According to PBEsol + SOC, η-AuSn4 (space group Ccce) has a Drude plasma frequency in the a direction of 5.4 eV, a Drude plasma frequency along b of 5.1 eV and a plasma frequency ω$_{p}$ along c of 5.1 eV.
According to PBEsol + SOC, CaSb2 (space group P21/m) has a Drude plasma frequency in the a direction of 5.6 eV, a Drude plasma frequency along b of 1.8 eV and a plasma frequency ω$_{p}$ along c of 4.9 eV.
At the PBEsol + SOC level, monoclinic NiBi$_{2}$ (space group #12) shows a plasma frequency of 3.5 eV, a ⟨v_F²⟩^(1/2) of 0.48 ×10⁶ m/s, a total density of states at E$_{F}$ (spin up + spin down) of 0.48 per eV per atom, a λ$_{e}$-ph of 0.50, a transport electron-phonon coupling constant of 0.50 and a λ$_{tr}$-weighted median phonon energy of 8.3 meV.
According to DFT (r2SCAN), tetragonal Sr$_{2}$MgAu$_{4}$Al$_{3}$ (space group #115) has a plasma frequency of 4.7 eV, a ⟨v_F²⟩^(1/2) of 0.60 ×10⁶ m/s, an Allen–Dynes logarithmically averaged phonon energy of 8.3 meV, a ħω̄_2 of 15 meV, an electron-phonon coupling constant λ times mean square phonon energy of 140 meV² and a λ-weighted median phonon energy of 7.3 meV.
According to DFT (r2SCAN), tetragonal Pd$_{5}$Au$_{2}$In (space group #139) has a Drude plasma frequency in the a direction of 4.6 eV and a plasma frequency ω$_{p}$ along c of 3.6 eV.
At the DFT (r2SCAN) level, orthorhombic DyAl (space group #57) shows a plasma frequency of 2.3 eV, a ⟨v_F²⟩^(1/2) of 0.30 ×10⁶ m/s, an Allen–Dynes logarithmically averaged phonon energy of 13 meV, a ħω̄_2 of 18 meV, an electron-phonon coupling constant λ times mean square phonon energy of 100 meV² and a λ-weighted median phonon energy of 12 meV.
At the DFT (PBEsol) level, AlB2-type manganese diboride (space group #191) shows a plasma energy of the carriers of each spin of 2.2 eV, a single-spin density of states at the Fermi energy of 0.071 per eV per atom, an EPC constant λ (each spin) of 0.23 and an electron–phonon transport coupling constant λ$_{tr}$ for carriers of either spin of 0.27.
According to DFT (r2SCAN), rhombohedral Y$_{3}$Pd$_{4}$ (space group #148) has a plasma frequency of 2.9 eV, a ⟨v_F²⟩^(1/2) of 0.43 ×10⁶ m/s, a total density of states at E$_{F}$ (spin up + spin down) of 0.37 per eV per atom, a λ$_{e}$-ph of 0.23, a transport electron-phonon coupling constant of 0.24 and a λ$_{tr}$-weighted median phonon energy of 9.5 meV.
At the DFT (PBEsol) level, Fe3C (space group P6322) shows a plasma frequency of the majority-spin carriers of 3.2 eV, a Fermi-level DOS of majority-spin electrons of 0.32 per eV per atom, a majority-spin electron–phonon coupling constant λ of 0.28, a majority-spin transport electron-phonon coupling constant of 0.29, a spin-resolved plasma frequency (minority channel) of 2.7 eV and a minority-spin density of states at the Fermi level of 0.56 per eV per atom.
According to DFT (PBEsol), monoclinic Ti$_{4}$CN$_{3}$ (space group #13) has a plasma frequency of 5.5 eV, a ⟨v_F²⟩^(1/2) of 0.55 ×10⁶ m/s, a total density of states at E$_{F}$ (spin up + spin down) of 0.37 per eV per atom, a λ$_{e}$-ph of 0.50, a transport electron-phonon coupling constant of 0.61 and a λ$_{tr}$-weighted median phonon energy of 38 meV.
At the DFT (r2SCAN) level, orthorhombic SrRh$_{2}$B$_{2}$ (space group #70) shows a plasma frequency of 2.3 eV, a ⟨v_F²⟩^(1/2) of 0.43 ×10⁶ m/s, an Allen–Dynes logarithmically averaged phonon energy of 27 meV, a ħω̄_2 of 39 meV, an electron-phonon coupling constant λ times mean square phonon energy of 310 meV² and a λ-weighted median phonon energy of 28 meV.
At the DFT (r2SCAN) level, trigonal Ni$_{2}$Ga$_{2}$Al (space group #164) shows a plasma frequency of 5.6 eV, a ⟨v_F²⟩^(1/2) of 0.80 ×10⁶ m/s, an Allen–Dynes logarithmically averaged phonon energy of 21 meV, a ħω̄_2 of 24 meV, an electron-phonon coupling constant λ times mean square phonon energy of 99 meV² and a λ-weighted median phonon energy of 22 meV.